Crystal  Space group  Functional  Computed band gap with spin-orbit coupling [eV]
orthorhombic Bi2RhCa3  Pnma, #62  HSE06  0.00